compound	symmetry	method	states at the Fermi level per eV per atom of its element (Zr 4d)	states at the Fermi level per eV per atom of its element (Ti 3d)	states at the Fermi level per eV per atom of its element (Cu 3d)	states at the Fermi level per eV per atom of its element (Au 5d)
ZrTiCuAu	P4mm	r2SCAN	0.66	0.84	0.052	0.058